Calculated properties

monoclinic BiLiP$_{2}$O$_{7}$ [P2$_{1}$, No. 4]
functional: DFT (r2SCAN)
Bi quadrupolar coupling constant C$_{Q}$ (absolute value): 202 MHz
highest-frequency Bi NQR line: 32.9 MHz

tetragonal MgTiNi$_{2}$Sb$_{2}$ (magnesium titanium nickel antimonide) [I$\bar{4}$2d, No. 122]
functional: DFT (r2SCAN)
avg. Bader charge (Mg): 1.62 e
avg. Bader charge (Ti): 1.41 e
avg. Bader charge (Ni): -0.90 e
avg. Bader charge (Sb): -0.61 e

orthorhombic YPd intermetallic [Cmcm, No. 63]
functional: DFT (PBEsol)
lowest Γ-point phonon frequency excluding acoustic modes (imaginary reported as negative): 93.83 cm^-1

C10H10BCl3CuF4N2S2 [P-1]
functional: r2SCAN+rVV10
avg. Bader charge (Cl): -0.60 e
avg. Bader charge (F): -0.86 e

cubic MnFePtGa intermetallic [F$\bar{4}$3m, No. 216]
functional: hybrid DFT (HSE06)
remark: doubtful
E$_{form}$: -0.3 eV atom⁻¹

tetragonal MgW$_{2}$Ir$_{3}$ intermetallic [P4/mmm, No. 123]
functional: DFT (r2SCAN)
principal EFG component V$_{zz}$ at the Mg site: 0.13 ×10²¹ V/m²
Mg quadrupolar asymmetry parameter η$_{Q}$: 0.00
Mg quadrupolar coupling constant C$_{Q}$ (absolute value): 0.617 MHz
highest-frequency Mg NQR line: 0.185 MHz
principal EFG component V$_{zz}$ at the W site: 3.82 ×10²¹ V/m²
W quadrupolar asymmetry parameter η$_{Q}$: 0.00

In3P2 [R-3m], on the lattice of In3As2
functional: hybrid DFT (HSE06)
N(E) within ~0.2 eV of E$_{F}$: 0.212 states/eV per atom

monoclinic Sn$_{5}$TeS$_{4}$ [C2/m, No. 12]
functional: r2SCAN + spin-orbit coupling
remark: The undoped crystal's own electrons and holes change the coefficient by 10 μV/K or more up to 10¹⁹ per cm³ at 300 K, up to 10¹⁹ at 600 K and up to 10²⁰ at 900 K, and the second set's often at heavier doping and lower temperature too. Those values hang on the gap, and on giving electrons and holes the same relaxation time. r2SCAN can close a real gap. HSE06 gives these bands no gap
S$_{undoped}$(300 K) with DOS scattering: 44 uV/K
S$_{undoped}$(600 K) with DOS scattering: 39 uV/K
S$_{undoped}$(900 K) with DOS scattering: 44 uV/K

tetragonal MoCs$_{2}$BrCl$_{5}$ [I4mm, No. 107]
functional: r2SCAN+U+rVV10
V/N: 30 Å³/atom

akimotoite (magnesium metasilicate) [R$\bar{3}$, No. 148], biaxially strained by -3% in the (11$\bar{2}$0) plane
functional: DFT (r2SCAN)
median optical transition energy E$_{med}$: 14.80 eV
strain energy per atom: 24.16 meV per atom
average in-plane normal stress (+ tensile, − compressive): -15.02 GPa

monoclinic Ir$_{2}$Ga$_{5}$ intermetallic [C2/c, No. 15]
functional: DFT (r2SCAN)
second-order elastic constant C$_{44}$: 74.1 GPa
second-order elastic constant C$_{55}$: 79.4 GPa
second-order elastic constant C$_{66}$: 68.8 GPa
second-order elastic constant C$_{15}$: 17.1 GPa
second-order elastic constant C$_{25}$: 14.8 GPa
second-order elastic constant C$_{35}$: 43.1 GPa

PtIn$_{2}$/3C-SiC (110) interface
functional: DFT (r2SCAN)
interfacial energy γ: 2.25 J/m²

monoclinic TlSbF$_{6}$ (thallium hexafluoroantimonate) [C2/m, No. 12], biaxially strained by -0.5% in the (001) plane
functional: DFT (PBEsol)
V/N: 19 Å³/atom

1T-tantalum diselenide, uniaxial strain ε = -1% along [1$\bar{1}$00]
functional: rev-vdW-DF2
lowest Γ-point phonon frequency excluding acoustic modes (imaginary reported as negative): 149.7 cm^-1

rhombohedral SrNi$_{2}$As (strontium nickel arsenide) [R$\bar{3}$m, No. 166]
functional: DFT (PBEsol)
B$_{0}$: 83 GPa

LiNbO2 [P63/mmc], Mg substituting for Li, 1 in 8
functional: DFT (PBEsol)
energy of substitution: 1.7 eV

triclinic C$_{6}$H$_{6}$CeNO$_{8}$S [P$\bar{1}$, No. 2]
functional: r2SCAN+rVV10
second-order elastic constant C$_{11}$: 83.6 GPa
second-order elastic constant C$_{12}$: 18.1 GPa
second-order elastic constant C$_{13}$: 19.9 GPa
second-order elastic constant C$_{22}$: 85.3 GPa
second-order elastic constant C$_{23}$: 22.0 GPa
second-order elastic constant C$_{33}$: 110 GPa

orthorhombic Ca$_{3}$Ni$_{2}$In$_{2}$ intermetallic [Pbcm, No. 57]
functional: DFT (r2SCAN)
V/N: 24 Å³/atom

orthorhombic SrFe$_{2}$In$_{3}$ intermetallic [Cmcm, No. 63]
functional: DFT (r2SCAN)
V/N: 23 Å³/atom

rhombohedral Cr$_{2}$RuC (chromium ruthenium carbide) [R3m, No. 160]
functional: DFT (r2SCAN)
avg. Bader charge (Cr): 1.02 e
avg. Bader charge (Ru): -0.55 e
avg. Bader charge (C): -1.49 e

rhombohedral Ba$_{3}$Ta$_{2}$O$_{8}$ (barium tantalum oxide) [R$\bar{3}$m, No. 166]
functional: DFT (r2SCAN)
hull distance: 51 meV per atom
cohesive energy (E$_{coh}$): 6.68 eV atom⁻¹
crystallographic density D$_{x}$: 6.59 g/cm3
heat of formation with spin-orbit effects included: -3.232 eV atom⁻¹

tetragonal V$_{8}$Ru intermetallic [I4/mmm, No. 139]
functional: DFT (r2SCAN)
avg. Bader charge (V): 0.19 e
avg. Bader charge (Ru): -1.55 e

SrCaTi2N4 [P4mm]
functional: r2SCAN + spin-orbit coupling
valence-band spin-splitting energy: 0.00 meV
conduction-band spin splitting: 0.00 meV

BiBeRuO5 [P-1]
functional: DFT (r2SCAN)
remark: not an altermagnet, but too close in energy to one to be ranked
spin polarisation of the current along its most favourable direction: 0.00 %
largest altermagnetic band splitting: 0.00 eV
average altermagnetic spin splitting: 0.000 eV

Sb3TeS6 [P21/m]
functional: r2SCAN+rVV10
remark: has imaginary modes; without LO-TO splitting
highest phonon wavenumber at q = 0 (without LO–TO splitting): 352 cm^-1

SrZnAsF [P4/nmm]
functional: hybrid DFT (HSE06)
calculated minimum direct band gap: 1.51 eV
calculated band gap with SOC: 1.40 eV

Y3Al5O12 [Ia-3d], S migration by the interstitial mechanism, garnet, charge +2
functional: hybrid DFT (HSE06)
migration barrier in all three dimensions: 1.41 eV

fluoro-tremolite Mg$_{5}$Ca$_{2}$Si$_{8}$O$_{22}$F$_{2}$, n-type carriers
functional: r2SCAN + spin-orbit coupling
Seebeck coefficient at 600 K and a carrier concentration of 1e+18 cm⁻³: -488 uV/K
Seebeck coefficient at 600 K and a carrier concentration of 1e+19 cm⁻³: -293 uV/K
Seebeck coefficient at 600 K and a carrier concentration of 1e+20 cm⁻³: -120 uV/K

monoclinic Li$_{2}$MnPtO$_{6}$ (lithium manganese platinum oxide) [C2, No. 5]
functional: DFT (r2SCAN)
E$_{form}$: -1.4 eV atom⁻¹

langasite-type SnGa$_{5}$La$_{3}$O$_{14}$
functional: DFT (r2SCAN)
m$_{n}$* parallel to the (001) plane: 0.44 m_e
electron effective mass along c: 0.42 m_e

trigonal Mo$_{2}$SSe$_{3}$ [P$\bar{3}$m1, No. 164], in the Ti$_{2}$SSe$_{3}$ lattice
functional: r2SCAN+rVV10
lowest Γ-point phonon frequency excluding acoustic modes (imaginary reported as negative): -247.3 cm^-1

NaTlFe2O4 [C2]
functional: mTASK
magnetization M: 0.0 μ_B/atom